Task: estimate the mBEEF result for a two-dimensional (2D) nanosheet of TiSn2S2Se4 (space group C2/m) (1-layer-thick film).
Answer: valence band maximum below the vacuum level 6.20 eV

Q: What does DFT-r2SCAN give for CaLa3Rh8 (space group R3m)?
A: The unscreened plasma energy of the conduction electrons is 3.73 eV, the lowest bare plasma energy over all polarisations is 3.56 eV, the lowest bulk plasmon energy is 10.19 eV, the plasmonic quality factor −ε1/ε2 at 633 nm is 0.47, the solar absorptance of an opaque sample is 37 % and the visible light transmission (VLT) through a 10 nm film is 24 %.

Q: What does DFT-r2SCAN give for CaSc2S4 (space group Cmcm)?
A: The centre of the most intense infrared absorption band is 225 1/cm, the intensity of the strongest infrared line is 1435 km/mol, the sum of IR intensities is 5395 km/mol and the highest longitudinal-optic (LO) polar mode frequency is 407 1/cm.

Q: What does r²SCAN+rVV10 give for Rb2PtSe2 (space group Immm)?
A: The energy offset between the first and second valence bands is 0.70 eV.

Task: estimate the DFT-r2SCAN result for LaOs2Al2B (space group P4/mmm) (remark: metallic, and in good metals electrons carry most of the heat).
Answer: PBEsol Wiedemann-Franz electronic thermal conductivity κel at room temperature 23 W/(m K), bulk modulus divided by modulus of rigidity 1.44, P-wave velocity VP 5.60 km s⁻¹, speed of sound (transverse waves) 3.36 km s⁻¹, vm 3.72 km s⁻¹, TD 432 K and theoretical minimum κL 1.0 W/(m K)

Q: What does r²SCAN+rVV10 give for vacancy-ordered double perovskite K2SnCl6 (space group Fm-3m)?
A: The bandgap pressure coefficient αP is -77.3 meV/GPa, the calculated dE_g/d ln V is 1.53 eV, the calculated rate of change of the minimum vertical gap with the natural logarithm of volume is 1.53 eV and the bulk modulus B is 19.8 GPa.
When K2SnCl6 (Fm-3m) is measured, the bulk modulus is 14.3 GPa.

Task: estimate the G₀W₀@PBE result for hexagonal YAlO3 (structure from r2SCAN relaxation).
Answer: calculated VBM–CBM gap 5.87 eV

Q: What does DFT-r2SCAN give for HfFeRuSn (space group F-43m) (at a temperature of 600 K)?
A: The median mean free path of heat-carrying phonons is 19 nm, the median phonon group velocity (heat-carrying modes) is 2.5 km s⁻¹ and the median phonon scattering time for heat-carrying modes is 8.0 ps.